DFT (r2SCAN) gives YNi9Si3 (space group C2/m) a shear modulus of 84.7 GPa, a Young's modulus of 222 GPa, a Poisson ratio of 0.31, a density of 7.61 g/cm³, a hydrostatic bulk modulus of 195 GPa and a universal anisotropy index of 0.31. r²SCAN+rVV10 predicts that As4S3 (tetraarsenic trisulfide) (space group P213) has a shear modulus of 7 GPa and a Young's modulus of 17 GPa. DFT (r2SCAN) predicts that LiPaAsN (space group P4/nmm) has a shear modulus of 68.3 GPa, a Young's modulus of 165 GPa, a Poisson ratio of 0.21, a density of 8.18 g/cm³, a hydrostatic bulk modulus of 90.2 GPa and a universal anisotropy index of 0.57. DFT (r2SCAN) gives Y5MgRh6 (space group Immm) a shear modulus of 43.6 GPa, a Young's modulus of 116 GPa, a Poisson ratio of 0.33, a density of 7.87 g/cm³, a hydrostatic bulk modulus of 116 GPa and a universal anisotropy index of 0.02.